{"compound": "orthorhombic Ag2Au5Sb", "space_group": "Cmmm, orthorhombic", "system": "121Sb Mössbauer spectroscopy", "method": "r²SCAN", "Sb isomer shift relative to InSb [mm/s]": -3.03, "nuclear quadrupole coupling constant of antimony [mm/s]": -3.30, "electric field gradient V_zz at Sb [×10²¹ V/m²]": 7.52, "Sb-site field-gradient asymmetry parameter": 0.64}
{"compound": "stannite-type Cu2HgSiTe4", "system": "Au-on-Cu substitution (AuCu), on 1 of 8 sublattice sites", "method": "evGW0@r2SCAN", "theoretical largest spacing between adjacent energy levels near the Fermi level [eV]": 0.342, "theoretical highest occupied to lowest unoccupied eigenvalue gap [eV]": 0.342}
{"compound": "Co4Zn", "space_group": "I4/m", "system": "at 8 GPa", "method": "r²SCAN", "remark": "without LO-TO splitting", "highest Γ-point phonon frequency [cm^-1]": 290}
{"compound": "monoclinic Y4N2SeS2", "space_group": "C2/m, monoclinic", "method": "r²SCAN", "electric field gradient V_zz at S [×10²¹ V/m²]": 0.74, "S-site field-gradient asymmetry parameter": 0.83, "S NQCC (absolute value) [MHz]": 1.25, "frequency of the uppermost S NQR line [MHz]": 0.692}
{"compound": "monoclinic Cu10Te4S13", "space_group": "Cm, monoclinic", "method": "r²SCAN", "electron effective mass m_e* along the b direction [m₀]": 0.71, "electron effective mass at 5° from the normal to the ab plane [m₀]": 0.73, "m_e* at 5° from a [m₀]": 2.6}
{"compound": "cubic ReGe", "space_group": "P2_13, cubic", "system": "fixed MnGe cell", "method": "r²SCAN", "DOS near E_F (about ±0.2 eV) [states/eV per atom]": 0.633}
{"compound": "cubic YGaF6", "space_group": "Fm-3m, cubic", "method": "HSE06", "ε_∞": 1.91, "refractive index n": 1.38, "double refraction": 0.000, "reflectance in the transparent region below the gap": 0.026, "electronic contribution to the polarizability [Å³ per formula unit]": 7.42}
{"compound": "hexagonal Y3FeGa3Sn2", "space_group": "P-62m, hexagonal", "method": "r²SCAN", "DOS at the Fermi level (SOC included) [per eV per atom]": 0.29}
{"compound": "Pb on Si(111)", "method": "r²SCAN", "interface energy E_int [J m-2]": 0.622}
{"compound": "tetragonal Nb4CuSi", "space_group": "P4/mcc, tetragonal", "method": "r²SCAN", "free-carrier plasma energy without interband screening [eV]": 3.22, "minimum unscreened plasma energy over polarizations [eV]": 2.76, "ħω of the lowest plasmon [eV]": 7.36, "α_s (opaque sample) [%]": 39, "VLT (10 nm film) [%]": 17, "hyperbolic spectral bandwidth Δ(ħω) [eV]": 0.00}
{"compound": "orthorhombic K2TaNbO6", "space_group": "Amm2, orthorhombic", "method": "HSE06", "enthalpy of formation [eV atom⁻¹]": -2.67}
{"compound": "beta-trisilicon tetranitride", "system": "Al–Al complex (AlSi–AlSi)", "method": "PBE0", "(0/−) charge transition level above the VBM [eV]": 0.90, "(−/2−) charge transition level above the VBM [eV]": 1.98}